At the r2SCAN level, Zn2Ga2O5 [R3m] (remark: signs depend on the cell's orientation) shows a d22 (SHG) of -1.37 pm/V, a d33 (SHG) of -0.37 pm/V and a d31 (SHG) of -0.01 pm/V.

According to r2SCAN, Zn2BiSbO6 [R3] (remark: signs depend on the cell's orientation) has a d33 (SHG) of 9.37 pm/V, a d31 (SHG) of 1.21 pm/V, a d11 (SHG) of -0.13 pm/V and a d22 (SHG) of 0.12 pm/V.

According to r2SCAN, BaAg2SnS4 [I222] (remark: signs depend on the cell's orientation) has a d14 (SHG) of -8.73 pm/V.

At the r2SCAN level, AlAgSeS [Cc] (remark: signs depend on the cell's orientation) shows a d31 (SHG) of -6.83 pm/V, a d32 (SHG) of 6.48 pm/V, a d13 (SHG) of -3.14 pm/V, a d12 (SHG) of -0.72 pm/V, a d33 (SHG) of -0.52 pm/V and a d11 (SHG) of -0.21 pm/V.

At the r2SCAN level, MgZrWO6 [P42nm] (remark: signs depend on the cell's orientation) shows a d33 (SHG) of 6.54 pm/V and a d31 (SHG) of -0.90 pm/V.

At the r2SCAN level, AgZnAsO4 [I-4] (remark: signs depend on the cell's orientation) shows a d14 (SHG) of 2.25 pm/V and a d31 (SHG) of 1.44 pm/V.